Task: estimate the r2SCAN with HSE06 band edges result for F on S's site in BaBiBS4 (C2/m) (site 8j at 0.14 0.25 0.57, in the growth that favours it most).
Answer: defect formation energy at mid-gap 0.10 eV

Task: estimate the r²SCAN result for AuMg4Ca (Pmma).
Answer: resistivity × MFP, worst axis 30.8 ×10⁻¹⁶ Ω m²

Task: estimate the r²SCAN result for InIr2Mg2 (Immm).
Answer: D(EF) with spin-orbit interaction 0.33 per eV per atom

Task: estimate the r2SCAN+rVV10 with HSE06 band edges result for a Tl-on-S antisite in Tl2SiS3 (P-1) (site 2i at 0.13 0.51 0.23) (remark: further charges may be stable).
Answer: number of unpaired electrons in the +3 charge state 0.00, number of unpaired electrons in the +2 charge state 1, number of unpaired electrons in the +1 charge state 0.00, number of unpaired electrons in the 0 charge state 1, number of unpaired electrons in the -1 charge state 0.00 and number of unpaired electrons in the -2 charge state 1

Task: estimate the r²SCAN result for U3ThTl2O12 (R-3m).
Answer: number of electrons in occupied 5f states per Th atom 0.6, mean energy of the filled thorium 5f states measured from the valence band edge -1.59 eV, number of electrons in occupied 6d states per U atom 1.6, mean energy of the filled uranium 6d states measured from the valence band edge -3.08 eV, number of electrons in occupied 5f states per U atom 2.4 and mean energy of the filled uranium 5f states measured from the valence band edge -1.75 eV

Task: estimate the r2SCAN shifted to the HSE06 gap result for Na8As2S (C2/m).
Answer: calculated offset of the absorption onset above the band gap 0.32 eV, direct optical absorption onset E_onset at 10 μm⁻¹ 2.29 eV, direct absorption coefficient at 589 nm 8.4 per μm and theoretical maximum power conversion efficiency of a 0.5 μm thick solar cell from direct absorption 22.4 %

Q: What does r²SCAN give for Sn2InNa6 (R-3m)?
A: The R at λ = 450 nm is 57 %, the R at λ = 550 nm is 45 %, the R at λ = 633 nm is 43 % and the R at λ = 650 nm is 43 %.

Q: What does vdW-DF-cx give for Os6TiTa2Mg3 (Cmmm)?
A: The density of states N(E) averaged over approximately EF ± 0.4 eV is 0.742 states/eV per atom.

Q: What does r2SCAN+rVV10 give for SnBa3O (P6_3/mmc)?
A: The mass density is 5.63 g cm⁻³, the decomposition energy (negative if stable) is 29 meV per atom and the atomisation energy per atom is 4.24 eV/atom.

Task: estimate the PBEsol result for GaHf2C (P6_3/mmc).
Answer: heat of formation -0.81 eV/atom

Task: estimate the r²SCAN result for PtHfY (P4/nmm).
Answer: unscreened free-electron (Drude) plasma energy 3.34 eV, unscreened plasma energy (minimum over polarisation directions) 2.99 eV, energy of the lowest plasmon mode 12.65 eV, Q_LSP (−ε′/ε″) at 633 nm 0.05, solar absorptance αs (opaque) 52 % and T_vis of a 10 nm film 32 %

Task: estimate the r2SCAN+rVV10 result for Bi2ZnBaCs2 (Pmc2_1).
Answer: mean atoms-in-molecules (AIM) basin volume for Cs 41.1 Å^3, mean atoms-in-molecules (AIM) basin volume for Ba 31.0 Å^3, mean atoms-in-molecules (AIM) basin volume for Zn 25.5 Å^3 and mean atoms-in-molecules (AIM) basin volume for Bi 54.8 Å^3

Q: What does r2SCAN+U and HSE06 give for FeGeB2O6 (P-1)?
A: The wavenumber of the most intense infrared band is 1252 1/cm, the integrated IR intensity (strongest peak) is 2621 km/mol, the total integrated IR intensity is 8504 km/mol and the highest longitudinal-optic (LO) polar mode frequency is 1424 1/cm.

Q: What does r2SCAN+rVV10 give for C12H10Br4 (P-1)?
A: The mean atoms-in-molecules (AIM) basin volume for C is 9.2 Å^3, the mean atoms-in-molecules (AIM) basin volume for H is 6.6 Å^3 and the mean atoms-in-molecules (AIM) basin volume for Br is 34.6 Å^3.

Q: What does r2SCAN+rVV10 give for IrGaS3 (P2_1/m) (at 600 K)?
A: The 50% quantile of the κL-weighted phonon frequency distribution is 53 1/cm and the 90% quantile of the κL-weighted phonon frequency distribution is 124 1/cm.

Task: estimate the optB86b-vdW result for Mg4Hg2SeTe5 (P3m1) (+1.6% uniaxial strain along [11-20]).
Answer: calculated band-gap energy 0.00 eV

Q: What does HSE06 give for tungsten mononitride (WN) (Cm)?
A: The calculated band-gap energy is 0.00 eV.

Q: What does r²SCAN give for InNi2Pr2 (P4/mbm)?
A: The magnitude of e²qQ/h at the In site is 118 MHz and the maximum indium nuclear quadrupole resonance (NQR) frequency is 19.6 MHz.

Q: What does r²SCAN give for PdMg3Sc4 (P4/mmm)?
A: The net magnetization is 0.00 Bohr magnetons per atom.

Task: estimate the r²SCAN result for Pt2Co3O7 (P3).
Answer: shear modulus 106 GPa and elastic modulus (E) 276 GPa

Q: What does r2SCAN+rVV10 give for SnSeS (P6_3mc)?
A: The mean energy of the filled sulfur 3p states measured from the valence band edge is -2.22 eV.

Task: estimate the HSE06+SOC result for p-type transport in yttrium carbodiimide (Y2(CN2)3) (R-3c).
Answer: Seebeck coefficient at 300 K and a carrier concentration of 1e+18 cm⁻³ 772 μV/K, Seebeck coefficient at 300 K and a carrier concentration of 1e+19 cm⁻³ 574 μV/K, Seebeck coefficient at 300 K and a carrier concentration of 1e+20 cm⁻³ 376 μV/K and Seebeck coefficient at 300 K and a carrier concentration of 1e+21 cm⁻³ 179 μV/K

Task: estimate the r²SCAN result for Ga2ZnRh4Sc (P4/mmm).
Answer: N(EF) 0.19 per eV per atom

Task: estimate the r²SCAN result for platinum sesquioxide (Pt2O3) (Cmmm).
Answer: real part of the dielectric constant at a wavelength of 633 nm 7.7 and imaginary dielectric function ε2(633 nm) 15

Task: estimate the SevenNet-l3i5 (machine-learned potential) result for VTa2HfC3 (R3m).
Answer: volume per atom 12.4 Å3/atom

Q: What does r2SCANh give for Nb2SrO4 (Pbcm) (remark: without LO-TO splitting)?
A: The highest phonon wavenumber at q = 0 (without LO–TO splitting) is 722 1/cm.

Task: estimate the r²SCAN result for Mn2WSe4 (P1) (at 600 K).
Answer: phonon thermal conductivity (κph) 1.5 W/m·K, lattice thermal conductivity without isotope scattering 1.5 W/m·K, lattice thermal conductivity κL for 100 nm grains 1.1 W/m·K, thermal diffusivity of the lattice 0.79 mm²/s, isochoric volumetric heat capacity 1.86 MJ/(m³ K) and mode-heat-capacity-weighted average anharmonic linewidth as a percentage of frequency 3.8

Task: estimate the PBEsol result for AgF2H (R-3m) (+1% biaxial strain in the (0001) plane).
Answer: perpendicular strain ε⊥ along the (0001) normal -1.367 %

Q: What does HSE06 give for ordered Ba0.5Sr0.5Te (R-3m) (-1.5% uniaxial strain along [11-20])?
A: The volume per atom is 40.3 Å3/atom.

Q: What does r²SCAN give for Cu2VHfGe4 (P4mm)?
A: The volume per atom is 15.0 Å3/atom.

Task: estimate the r²SCAN result for CuLi2NaS2 (Ibam).
Answer: electron effective mass along [100] 0.41 m₀, effective electron mass in the c direction 0.49 m₀ and electron effective mass along [010] 0.51 m₀

Q: What does r²SCAN give for SnTi3 (Pm-3m)?
A: The a-axis lattice constant is 4.157 Å, the mass density is 6.064 g cm⁻³ and the mean NN distance is 2.939 Å.
As measured, SnTi3 (P63/mmc) has a density of 6 g/cm³.